DFT results

[r2SCAN+U+rVV10] MnK4Br6 (R-3c), at 300 K: phonon frequency below which 50% of the heat is carried for a grain size of 100 nm = 31 cm^-1, phonon frequency below which 90% of the heat is carried for a grain size of 100 nm = 89 cm^-1
[DFT (r2SCAN)] NiV2Ge (P2_1/m): relative change in magnetic moment per unit volumetric strain, (dM/M)/(dV/V) = 6.50, bulk modulus = 163 GPa
[HSEsol+SOC] MgZnTe2 (I-42d), -1% biaxial strain in the (110) plane: lowest zone-centre optic mode frequency (negative when imaginary) = 53.96 cm^-1
[r2SCAN + SOC] Zr2La2O7 pyrochlore, p-type conduction: maximum power factor per unit relaxation time (PF/τ) at 300 K = 26 ×10¹⁰ W/(m K² s), maximum power factor per unit relaxation time (PF/τ) at 600 K = 30 ×10¹⁰ W/(m K² s), maximum power factor per unit relaxation time (PF/τ) at 900 K = 29 ×10¹⁰ W/(m K² s)
[DFT (r2SCAN)] Mo6Ta4TiZr (C2/m): lowest zone-centre optic mode frequency (negative when imaginary) = 105.6 cm^-1
[r2SCAN+U] V4TlO8 (Cm): hole effective mass along [010] = 3.9 m₀, hole effective mass at 6° from the normal to the ab plane = 8.1 m₀, hole effective mass at 6 degrees from the crystallographic a direction = 47 m₀
[DFT (r2SCAN)] Y3Rh4Ge4 (Immm): Y 4d PDOS at EF (states/eV/Y atom) = 0.41, Rh 4d PDOS at EF (states/eV/Rh atom) = 0.58, Ge 4s PDOS at EF (states/eV/Ge atom) = 0.017, Ge 4p PDOS at EF (states/eV/Ge atom) = 0.35
[r2SCAN+rVV10 with HSE06 band edges] AlInN2(100) [wurtzite (11-20)]/La2O2Se(01-11) interface: Ev(AlInN2) - Ev(La2O2Se) = -0.401 eV, Ec(AlInN2) - Ec(La2O2Se) = -1.15 eV
[DFT (r2SCAN)] CV2 (P-3m1): electronic density of states near the Fermi level (within about 0.4 eV) = 0.522 states/eV per atom
[DFT (r2SCAN)] Zn4Cu3MgLa2 (P-4m2) (remark: metallic, and in good metals electrons carry most of the heat): B/G ratio = 4.71, longitudinal elastic wave velocity (vl) = 3.74 km s⁻¹, vt = 1.52 km s⁻¹, Debye-averaged speed of sound = 1.72 km s⁻¹, Debye temp. = 192 K, minimum lattice thermal conductivity = 0.53 W m⁻¹ K⁻¹
[DFT (LDA)] Al7P2As3Sb2 (R3m): calculated band gap Eg = 0.35 eV
[hybrid DFT (HSE06)] Ag2CuCdCl6 (P1): maximum absolute local magnetic moment on Cu (atomic-sphere integration) = 0.66 Bohr magnetons
[r2SCAN+rVV10 with independent particles and HSE06's gap, where absorption reaches 1 per μm] TlBiTe2 (R-3m), on the r2SCAN+rVV10 structure: calculated opt. band gap = 1.07 eV
[DFT (r2SCAN)] SrB12H12 (P31c): C11 = 36.9 GPa, C12 = 16.6 GPa, C13 = 11.2 GPa, C33 = 43.8 GPa, C44 = 12.6 GPa, C15 = -1.4 GPa
[DFT (r2SCAN)] AlCo3Hf2 (P6_3/mmc): EFG Vzz (Hf) = 9.35 ×10²¹ V/m², quadrupole asymmetry parameter for hafnium = 0.03, absolute value of eQV_zz/h at the hafnium nucleus = 762 MHz, highest NQR transition frequency for Hf = 163 MHz, EFG Vzz (Co) = -2.78 ×10²¹ V/m², quadrupole asymmetry parameter for cobalt = 0.45
[HSE06 + SOC] CdBeSi2As4 (I-4), p-type conduction: maximum PF/τ at 300 K with a Seebeck coefficient of at least 100 μV/K in magnitude = 7.8 ×10¹⁰ W/(m K² s), maximum PF/τ at 600 K with a Seebeck coefficient of at least 100 μV/K in magnitude = 40 ×10¹⁰ W/(m K² s)
[r2SCAN+rVV10] C20H16FeN6O10 (P-1): energy above the hull (EAH) = 173 meV atom⁻¹, cohesive energy (E_coh) = 5.23 eV per atom, calculated density = 1.88 g/cm^3
[phonons at Γ and the response to a field (r2SCAN+rVV10)] perovskite ZrBaS3: static permittivity entered in the AMSET transport calculation = 61.5, effective POP energy = 37 meV
[r2SCAN with HSE06 band edges] a-HfO2 covered by largely disordered Ca3Ru, interfacial oxygen 4.5 nm⁻² (remark: a learned potential made the glass; doubtful): p-type barrier height = 4.526 eV
[hybrid DFT (HSE06)] Hf3ZrO8 (C2/m), V substituting for Hf (site 1 of 2), 1 in 12: calculated widest gap in the density of states around EF = 3.229 eV, calculated HOMO-LUMO energy gap ΔEHL = 3.229 eV, total spin moment per cell = 1 Bohr magnetons, maximum site-projected spin moment = 0.881 Bohr magnetons
[r2SCAN + SOC] CuNi2FeN (P4/mmm): Fe orbital moment for magnetization along the c axis = 0.055 Bohr magnetons
[DFT (r2SCAN)] Sn2Ga2In5 (C2/m): intensity reflection coefficient at 450 nm = 80 %, intensity reflection coefficient at 550 nm = 80 %, intensity reflection coefficient at 633 nm = 81 %, intensity reflection coefficient at 650 nm = 81 %
[DFT (r2SCAN)] Cu4SrBa (Immm): absolute value of eQV_zz/h at the strontium nucleus = 26.6 MHz, highest NQR transition frequency for Sr = 4.43 MHz, EFG Vzz (Cu) = 4.79 ×10²¹ V/m², quadrupole asymmetry parameter for copper = 0.01, absolute value of eQV_zz/h at the copper nucleus = 25.5 MHz, highest NQR transition frequency for Cu = 12.7 MHz
[r2SCAN+rVV10] C8H12Cl2N4Zn (P-1): nearest-neighbour N–H distance = 1.02 Å, nearest-neighbour C–H distance = 1.09 Å, nearest-neighbour C–N distance = 1.28 Å, nearest-neighbour Zn–N distance = 2.10 Å, nearest-neighbour Zn–Cl distance = 2.29 Å
[DFT-PBEsol] KB3S5 (P1): mean atomic volume = 20.4 Å^3/atom
[DFT (r2SCAN)] Cu3LaSr2O7 (Pmmm): enthalpy of formation = -2.04 eV per atom
[DFT (r2SCAN)] ZnNi3La3 (Cmcm), single aluminum impurity atom (remark: it replaces Zn): dissolution enthalpy under solute-saturated conditions = 0.13 eV, ΔV = 2.8 Å³ per solute atom
[r2SCAN+U] MnAg6F12 (R-3): mean onsite force constant of the silver atoms = 99 N/m, mean onsite force constant of the manganese atoms = 571 N/m, mean onsite force constant of the fluorine atoms = 83 N/m
[hybrid DFT (HSE06)] wolframite-type ScTaO4 (P2/c): calculated band gap Eg = 5.81 eV
[r2SCAN+rVV10] F-43m ZnTe(100) on F-43m CuI(100), fit 2: separation work = 1.20 J m-2, distance between the closest film and substrate atoms = 2.51 Å, interface dipole potential step = -0.25 eV
[DFT (r2SCAN)] Ti4Sr4O11 (Amm2), (011)-oriented surface, top layer a half layer of O, then Sr2Ti2O and, on the other side, top layer a half layer of O, then Sr2Ti2O2: mean surface excess energy per unit area = 1.34 J m-2, mean surface stress (fxx + fyy)/2 (tension positive) = 0.2 N/m
[DFT (r2SCAN)] Sn2RhLa4 (P2_1/m): plasma frequency ωp = 1.41 eV, √⟨v_F²⟩ = 2.39 ×10⁵ m/s, ρλ = 62.3 ×10⁻¹⁶ Ω m², minimum unscreened plasma frequency = 1.03 eV, highest plasma frequency ωp in any direction = 1.77 eV, ρλ along the most favorable axis = 40.1 ×10⁻¹⁶ Ω m²